DFT results

| Compound | Symmetry | Theory | Result | experimental value |
|---|---|---|---|---|
| Ni5Rh2Zn | Fmmm | DFT (r2SCAN) | modulus of rigidity (G) 94.1 GPa; modulus of elasticity 246 GPa; lateral contraction ratio ν 0.31; density ρ 9.95 g cm⁻³; incompressibility K 210 GPa; universal elastic anisotropy (A_U) 0.90 | - |
| manganese niobium selenide (MnNbSe₄) | P2/m, No. 10 | r2SCAN+rVV10 | modulus of rigidity (G) 19.4 GPa; modulus of elasticity 49.2 GPa; lateral contraction ratio ν 0.27; density ρ 5.74 g cm⁻³; incompressibility K 31.0 GPa; universal elastic anisotropy (A_U) 2.1 | - |
| intermetallic YPd₃Ga₂ | P6/mmm, No. 191 | DFT (r2SCAN) | modulus of rigidity (G) 59 GPa; modulus of elasticity 155 GPa | - |
| lanthanum magnesium nickel germanide (La₂MgNi₄Ge₃) | P4̄m2, No. 115 | DFT (r2SCAN) | modulus of rigidity (G) 36.9 GPa; modulus of elasticity 99.5 GPa; lateral contraction ratio ν 0.35; density ρ 7.19 g cm⁻³; incompressibility K 108 GPa; universal elastic anisotropy (A_U) 0.73 | - |
| chromium cobalt boride (CrCoB₈) | P2/m, No. 10 | DFT (r2SCAN) | modulus of rigidity (G) 218 GPa; modulus of elasticity 512 GPa | - |
| bismuth indium sulfide (Bi₂In₄S₉) | P2₁/m, No. 11 | r2SCAN+rVV10 | modulus of rigidity (G) 22 GPa; modulus of elasticity 55 GPa | - |
| yttrium bismuth sulfide (Y₂Bi₄S₉) | P3̄c1, No. 165 | r2SCAN+rVV10 | modulus of rigidity (G) 20.8 GPa; modulus of elasticity 56.6 GPa; lateral contraction ratio ν 0.36; density ρ 5.45 g cm⁻³; incompressibility K 68.7 GPa; universal elastic anisotropy (A_U) 0.32 | - |
| intermetallic Ni₃Pd | P6₃/mmc, No. 194 | DFT (r2SCAN) | modulus of rigidity (G) 70 GPa; modulus of elasticity 189 GPa | - |
| intermetallic La₂IrZn₂ | C2/m, No. 12 | DFT (r2SCAN) | modulus of rigidity (G) 20.8 GPa; modulus of elasticity 55.8 GPa; lateral contraction ratio ν 0.34; density ρ 8.14 g cm⁻³; incompressibility K 58.3 GPa; universal elastic anisotropy (A_U) 0.31 | - |
| CuTeSeI | P2₁/c, No. 14 | r2SCAN+rVV10 | modulus of rigidity (G) 12 GPa; modulus of elasticity 29 GPa | - |
| hafnium zirconium manganese telluride (Hf₃Zr₃MnTe₂) | P6̄2m, No. 189 | DFT (r2SCAN) | modulus of rigidity (G) 56.3 GPa; modulus of elasticity 145 GPa; lateral contraction ratio ν 0.29; density ρ 9.75 g cm⁻³; incompressibility K 113 GPa; universal elastic anisotropy (A_U) 0.50 | - |
| Sr2Bi2ZnTi3O12 | R3 | DFT (r2SCAN) | modulus of rigidity (G) 56 GPa; modulus of elasticity 144 GPa | - |
| intermetallic Ti₈Sn | I4/mmm, No. 139 | DFT (r2SCAN) | modulus of rigidity (G) 44.2 GPa; modulus of elasticity 117 GPa; lateral contraction ratio ν 0.32; density ρ 5.24 g cm⁻³; incompressibility K 111 GPa; universal elastic anisotropy (A_U) 6.2 | - |
| Pb₆MoO₆(BO₃)₂ | Cmcm, No. 63 | r2SCAN+rVV10 | modulus of rigidity (G) 15.5 GPa; modulus of elasticity 41.6 GPa; lateral contraction ratio ν 0.34; density ρ 7.63 g cm⁻³; incompressibility K 44.4 GPa; universal elastic anisotropy (A_U) 2.4 | Pb6MoO6(BO3)2 (phase not stated): density = 7.546 g/cm³ (X-ray density, X-ray structure determination) |
| C15H13BrN2 | P-1 | r2SCAN+rVV10 | modulus of rigidity (G) 4.3 GPa; modulus of elasticity 11.3 GPa; lateral contraction ratio ν 0.33; density ρ 1.66 g cm⁻³; incompressibility K 10.4 GPa; universal elastic anisotropy (A_U) 3.6 | - |
| K₃Ge(OH)S₃·H₂O | P1̄, No. 2 | DFT (r2SCAN) | modulus of rigidity (G) 10.6 GPa; modulus of elasticity 26.9 GPa; lateral contraction ratio ν 0.27; density ρ 2.30 g cm⁻³; incompressibility K 18.9 GPa; universal elastic anisotropy (A_U) 0.67 | K3GeS3(OH)(H2O) (triclinic): density = 2.306 g/cm³ (203 K, calculated from X-ray cell) |
| nickel bromide (NiBr₂) | R3̄m, No. 166 | r2SCAN+U+rVV10 | modulus of rigidity (G) 16.3 GPa; modulus of elasticity 41.0 GPa; lateral contraction ratio ν 0.26; density ρ 5.11 g cm⁻³; incompressibility K 23.2 GPa; universal elastic anisotropy (A_U) 3.9 | density = 5.1 g/cm³, bulk modulus = 26.8 GPa |
| CsSmCdSe3 | Cmcm | r2SCAN+rVV10 | modulus of rigidity (G) 17 GPa; modulus of elasticity 42 GPa | - |
| C₂H₄N₃O₄PZn | Pca2₁, No. 29 | r2SCAN+rVV10 | modulus of rigidity (G) 12.5 GPa; modulus of elasticity 33.6 GPa; lateral contraction ratio ν 0.34; density ρ 2.45 g cm⁻³; incompressibility K 33.2 GPa; universal elastic anisotropy (A_U) 1.9 | - |
| Cr₃SiB₄ | Pmmm, No. 47 | DFT (r2SCAN) | modulus of rigidity (G) 173 GPa; modulus of elasticity 429 GPa; lateral contraction ratio ν 0.24; density ρ 5.65 g cm⁻³; incompressibility K 272 GPa; universal elastic anisotropy (A_U) 0.22 | - |
| La2Rh4CuSb3 | P-4m2 | DFT (r2SCAN) | modulus of rigidity (G) 37.4 GPa; modulus of elasticity 102 GPa; lateral contraction ratio ν 0.37; density ρ 8.98 g cm⁻³; incompressibility K 128 GPa; universal elastic anisotropy (A_U) 0.53 | - |
| hafnium sulfide (Hf₁₃S₂₄) | P1̄, No. 2 | DFT (r2SCAN) | modulus of rigidity (G) 31.9 GPa; modulus of elasticity 77.0 GPa; lateral contraction ratio ν 0.21; density ρ 6.22 g cm⁻³; incompressibility K 36.9 GPa; universal elastic anisotropy (A_U) 2.2 | - |
| ilmenite-type CdGeO₃ | - | r2SCAN+U | modulus of rigidity (G) 61 GPa; modulus of elasticity 163 GPa | - |
| yttrium hafnium nitride (Y₂HfN₃) | P3̄m1, No. 164 | DFT (r2SCAN) | modulus of rigidity (G) 151 GPa; modulus of elasticity 363 GPa; lateral contraction ratio ν 0.20; density ρ 8.22 g cm⁻³; incompressibility K 205 GPa; universal elastic anisotropy (A_U) 0.03 | - |